| formula | symmetry | method | result |
|---|---|---|---|
| Lu₃Y₅O₁₂ | #1 | r²SCAN | hydrostatic pressure coefficient of the energy gap 19.1 meV/GPa; theoretical slope of Eg versus the natural logarithm of volume -2.95 eV; theoretical direct-gap volume deformation potential aV -2.98 eV; bulk modulus B 155 GPa |
| Ti₆In₂O | #225 | r²SCAN | hydrostatic pressure coefficient of the energy gap -0.7 meV/GPa; theoretical slope of Eg versus the natural logarithm of volume 0.10 eV; theoretical direct-gap volume deformation potential aV -0.08 eV; bulk modulus B 136 GPa |
| LuBiO3 | C2/c | r²SCAN | hydrostatic pressure coefficient of the energy gap -39.9 meV/GPa; theoretical slope of Eg versus the natural logarithm of volume 2.95 eV; theoretical direct-gap volume deformation potential aV 2.87 eV; bulk modulus B 74.0 GPa |
| V₄O₃F₉ | #1 | r2SCAN+U | hydrostatic pressure coefficient of the energy gap -41.5 meV/GPa; theoretical slope of Eg versus the natural logarithm of volume 0.92 eV; theoretical direct-gap volume deformation potential aV 1.46 eV; logarithmic derivative of the magnetic moment with respect to volume 0.03; bulk modulus B 22.1 GPa |
| TiMnPtAl | F-43m | r²SCAN | hydrostatic pressure coefficient of the energy gap 10.1 meV/GPa; theoretical slope of Eg versus the natural logarithm of volume -2.09 eV; theoretical direct-gap volume deformation potential aV -0.91 eV; bulk modulus B 208 GPa |
| BaFeMo₂O₈ | #12 | r2SCAN+U | hydrostatic pressure coefficient of the energy gap -53.6 meV/GPa; theoretical slope of Eg versus the natural logarithm of volume 3.22 eV; theoretical direct-gap volume deformation potential aV 3.13 eV; logarithmic derivative of the magnetic moment with respect to volume -0.04; bulk modulus B 60.1 GPa |
| phenakite-type beryllium phosphorus nitride | - | r²SCAN | hydrostatic pressure coefficient of the energy gap 7.9 meV/GPa; theoretical slope of Eg versus the natural logarithm of volume -1.89 eV; theoretical direct-gap volume deformation potential aV -1.88 eV; bulk modulus B 238 GPa |
| Sc₂O₂Se | #164 | r²SCAN | hydrostatic pressure coefficient of the energy gap 10.0 meV/GPa; theoretical slope of Eg versus the natural logarithm of volume -1.38 eV; theoretical direct-gap volume deformation potential aV -1.93 eV; bulk modulus B 137 GPa |
| SrSn3Te4 | P4/mmm | r2SCAN+rVV10 | hydrostatic pressure coefficient of the energy gap -61.9 meV/GPa; theoretical slope of Eg versus the natural logarithm of volume 2.69 eV; theoretical direct-gap volume deformation potential aV 2.69 eV; bulk modulus B 43.4 GPa |
| Co2P2O7 | P-1 | r2SCAN+U | hydrostatic pressure coefficient of the energy gap -5.4 meV/GPa; theoretical slope of Eg versus the natural logarithm of volume 0.74 eV; theoretical direct-gap volume deformation potential aV 0.51 eV; logarithmic derivative of the magnetic moment with respect to volume 0.05; bulk modulus B 138 GPa |
| BaPd2O3 | I41/amd | r²SCAN | hydrostatic pressure coefficient of the energy gap 35.1 meV/GPa; theoretical slope of Eg versus the natural logarithm of volume -3.61 eV; theoretical direct-gap volume deformation potential aV -4.19 eV; bulk modulus B 103 GPa |
| Mg₂In₃VS₈ | #166 | r²SCAN | hydrostatic pressure coefficient of the energy gap -11.6 meV/GPa; theoretical slope of Eg versus the natural logarithm of volume 0.87 eV; theoretical direct-gap volume deformation potential aV 0.83 eV; logarithmic derivative of the magnetic moment with respect to volume 0.24; bulk modulus B 75.1 GPa |